First-principles data

* GdB9 (space group P4/mmm, tetragonal): DFT (r2SCAN) volume of the conventional unit cell (Z = 2) 210.8 Å³
* K2PdPt2Te4 (space group Fmmm, orthorhombic): DFT (LDA) (remark: doubtful: it relaxed to a cell whose proportions differ from the given one's by over 8%) volume of the conventional unit cell (Z = 4) 990.1 Å³
* copper monosulfide (space group F-43m, cubic): DFT (r2SCAN) volume of the conventional unit cell (8 atoms) 137.9 Å³
* Al4P2AsSb (space group Pmm2, orthorhombic): revTPSS volume of the conventional unit cell 185.2 Å³, number of formula units Z 1, volume per atom 23.15 Å³
* KLaAl2Ge2 (space group Pmm2): DFT (PBEsol) volume of the conventional unit cell 147.8 Å³, number of formula units Z 1
* beta-brass (CuZn) (space group Pm-3m): DFT (PBEsol) volume of the conventional unit cell 24.54 Å³, number of formula units Z 1, volume per atom 12.27 Å³
* hafnium digermanide (space group Fddd, orthorhombic): hybrid DFT (HSE06) volume of the conventional unit cell (24 atoms) 422.4 Å³
* Mg5Pd6Pt (space group Immm, orthorhombic): DFT (r2SCAN) volume of the conventional unit cell 371.3 Å³, number of atoms in the cell 24